Simulation summary

## Y2MgInN in P4/mmm, No. 123
r²SCAN results
remark: metallic, and in good metals electrons carry most of the heat
K/G: 1.28
longitudinal wave velocity: 5.80 km/s
shear-wave speed cs: 3.58 km/s
mean acoustic wave velocity: 3.95 km/s
Debye temp.: 431 K
minimum lattice thermal conductivity: 0.97 W/m·K

## palladium(001) in contact with titanium dioxide (101) (rutile type)
r2SCAN+rVV10 results
remark: this method failed a lab check: a work of adhesion's change between two substrates
work of separation W_sep: 1.34 J/m2
Wad (capped at 2γ_metal): 1.34 J/m2
θc: 111 deg

## bixbyite Sc2O3, interstitial Ru atom
r2SCAN with HSE06 band edges results
remark: further charges may be stable
ZPL position for hole capture by a center of charge +1: 3.91 eV
E_rel (h⁺ capture at q = +1): 1.38 eV
avg. phonon energy (h⁺ capture at q = +1): 64 meV
Huang–Rhys factor (lower bound) for hole capture in the +1 charge state: 21.5
PL band maximum ħω_max for radiative capture of a VBM hole in charge state +1: 2.53 eV

## K2Cu2US4 in C2/m, No. 12
HSE06 results
calculated bandgap energy: 2.1 eV

## Ba3Si4 in Immm, No. 71
r²SCAN results
CIE L*: 65
a* (CIELAB colour): -2
colour coordinate b*: -5
CIE 1976 a,b chroma: 5

## Ni0.66W0.34 glass
r²SCAN results
remark: a learned potential made the glass; some cells are partly ordered
density: 13.6 g/cm3

## AlGaS3 in R3m, No. 160
rev-vdW-DF2 results
directionally averaged hole effective mass (harmonic mean): 0.499 m0

## BaPtN in P4_2/mmc, No. 131
PBEsol results
electronic DOS in a window of about ±0.2 eV centered on the Fermi energy: 0.282 states/eV per atom

## ZnBeS2 in Pmc2_1, No. 26
r²SCAN results
calculated bandgap energy: 3.7 eV

## Cu3PSe2S2 in Pmn2_1, No. 31, electron transport
HSE06+SOC results
Seebeck coefficient at room temperature and a carrier concentration of 1e+18 cm⁻³: -548 uV/K
Seebeck coefficient at room temperature and a carrier concentration of 1e+19 cm⁻³: -356 uV/K
Seebeck coefficient at room temperature and a carrier concentration of 1e+20 cm⁻³: -189 uV/K
Seebeck coefficient at room temperature and a carrier concentration of 1e+21 cm⁻³: -59 uV/K

## NaLiNb2S4 in P-3m1, No. 164
HSE06 results
density: 4.303 g/cm3
average nearest-neighbor distance: 2.534 Å
a-axis lattice constant: 3.367 Å
unit-cell edge length c: 13.52 Å
Nb-site bond length averaged over the 6 nearest neighbours: 2.488 Å

## Ba2CdO3 in P-3m1, No. 164
PET-MAD-S 1.6 (machine-learned potential) results
C44: 36.10 GPa
Poisson's ratio (Hill): 0.407
longitudinal sound velocity vl (polycrystalline): 4.069 km/s
polycrystalline transverse sound velocity: 1.608 km/s
Debye temperature from elastic wave velocities: 207.0 K

## CrCl2 in Pnnm, No. 58
r2SCAN+U results
shortest Cr–Cl bond length: 2.39 Å

## AuGa2/Ga2AsP(001) stack
r2SCAN with HSE06 band edges results
remark: this method failed a lab check: a barrier's change between two contacts on one III–V crystal; this method failed a lab check: a barrier's change between two nitrides or other such compounds on Si or Ge
n-SBH: 1.38 eV
p-SBH: 0.43 eV

## SrPd3Al2 in P6/mmm, No. 191
r²SCAN results
elastic stiffness constant C11: 167 GPa
elastic stiffness constant C12: 63.3 GPa
elastic stiffness constant C13: 77.7 GPa
elastic stiffness constant C33: 213 GPa
elastic stiffness constant C44: 52.5 GPa

## AgInxAs1−xSe2 (x = 0.25) in R-3m, No. 166, random solid solution
r²SCAN results
remark: The cell didn't keep the structure that is given, since it was strained by 4%, so its values are those of a distorted form
avg. interatomic distance for bonded In–Se pairs: 2.82 Å
avg. interatomic distance for bonded As–Se pairs: 2.87 Å

## Nb2Ir2In in P4/mbm, No. 127
r²SCAN results
real part of the dielectric function at 633 nm: 7.4
imaginary dielectric function ε2(633 nm): 31

## Sc3Pd2Zn7 in R-3m, No. 166
r²SCAN results
bulk modulus K: 104 GPa

## Ca2GeSiN4 in I-4, No. 82, small electron polaron
r²SCAN results
trapping energy: 0.82 eV
level position below the CBM: 2.64 eV
lattice distortion energy: 1.82 eV
hopping energy barrier E_hop: 0.78 eV

## interface of In0.0625Al0.6875Ga0.25As0.1875Sb0.8125 with gallium antimonide grown on InAs(001)
HSE06+SOC results
band offset CBM(GaSb) − CBM(In0.0625Al0.6875Ga0.25As0.1875Sb0.8125): -0.405 eV
band offset VBM(In0.0625Al0.6875Ga0.25As0.1875Sb0.8125) − VBM(GaSb): -0.420 eV
calculated energy gap of In0.0625Al0.6875Ga0.25As0.1875Sb0.8125: 1.44 eV
calculated energy gap of GaSb: 0.610 eV

## Ca2Rh2Ag in Immm
HSE06 results
volume per atom: 21 Å³ per atom

## Cu6SnWS8 in F-43m, Sn vacancy, in the growth that favours it most
r2SCAN with HSE06 band edges results
charge-state +2 formation energy (EF at the VB maximum): 1.40 eV
charge-state +1 formation energy (EF at the VB maximum): 1.97 eV
charge-state -2 formation energy (EF at the VB maximum): 5.36 eV

## hexagonal Pt2Ge(10-10)/hexagonal thulium(10-10)
r2SCAN+rVV10 results
work of separation W_sep: 4.55 J/m2
shortest film–substrate distance: 2.63 Å
work function of Pt2Ge minus that of Tm: 1.61 eV

## AuGe2Se2 in C2/m
r2SCAN+rVV10 results
average interband ε₂ between 800 and 2500 nm: 9.3

## Y6AsP2Te3 in C2/m
r2SCAN+rVV10 results
EF-referenced center of mass of the occupied P 3p partial DOS: -3.42 eV
occupation n_5s per Te atom: 1.6
EF-referenced center of mass of the occupied Te 5s partial DOS: -12.38 eV
occupation n_5p per Te atom: 4.6
EF-referenced center of mass of the occupied Te 5p partial DOS: -3.98 eV

## VMnNi2 in P4/mmm
r²SCAN results
log-log slope of magnetic moment versus volume: 1.30
bulk modulus (K): 167 GPa

## hexagonal niobium nitride (10-10)/cubic MgAg(100)
r2SCAN+rVV10 results
work of separation W_sep: 2.02 J/m2
shortest film–substrate distance: 2.11 Å
work function of NbN minus that of MgAg: 2.02 eV

## Ag16Sn7MoSe8S15Cl in P1, No. 1
r2SCAN+rVV10 results
density: 5.30 g/cm3
energy above the convex hull of competing phases: 97 meV atom⁻¹
cohesive energy: 3.40 eV atom⁻¹

## CsAcSnS3 in P2_1/m, No. 11
r2SCAN+rVV10 results
convex hull distance ΔE_hull: 60 meV atom⁻¹
cohesive energy: 4.48 eV atom⁻¹
density: 4.48 g/cm3
spin-orbit-corrected formation energy per atom: -1.585 eV atom⁻¹

## In2AlGaO6 in Cm, No. 8
SevenNet-0+D3(BJ) (machine-learned potential) results
bulk modulus K: 71 GPa

## Cu2GaAlSe4 in I-42m, No. 121, F replacing Se
r2SCAN with HSE06 band edges results
(0/+1) level relative to the valence band maximum: 0.84 eV
(0/+1) level's depth below the conduction band minimum: 0.52 eV
(-1/0) level relative to the valence band maximum: 0.97 eV
(-1/0) level's depth below the conduction band minimum: 0.40 eV

## YCd4O(BO3)3 in Cm, on the r2SCAN structure
r2SCAN with independent particles and HSE06's gap, where absorption reaches 1 per μm results
remark: by direct transitions alone, 1.08 eV above the indirect gap
calculated optical gap E_opt: 4.83 eV